[r2SCAN meta-GGA] HfWN in P3m1, on the lattice of HfWC: basal-plane ρλ = 13.59 10⁻¹⁶ Ω m², bulk resistivity × MFP, c direction = 10.12 10⁻¹⁶ Ω m²
[PET-OMat-S (machine-learned potential)] Ga3NP2 in Imm2, orthorhombic: ΔHf = -0.33 eV/atom
[HSE06 hybrid DFT] LiAsF6 in Fm-3m, cubic: calculated Eg = 8.06 eV
[BEEF-vdW] LaYTe3 in Cmcm, orthorhombic: ΔHf = -1.52 eV/atom
[HSE06@PBE] Sn3GeS4Se4 in P3m1, trigonal, 2D sheet, 2 layers: calculated lowest direct band-gap energy E_dir = 1.022 eV
[linear response in PBEsol] BaTaO3 in Pm-3m, cubic: electron-phonon coupling parameter λel-ph = 0.20
[PBE+rVV10L+U] CdGeN2 in R-3m, rhombohedral, on the lattice of ZnGeN2: me* = 0.63 mₑ
[r2SCAN meta-GGA] Cs3CoS3 in P63/m, hexagonal: density ρ = 3.20 g/cc, E_coh = 3.28 eV/atom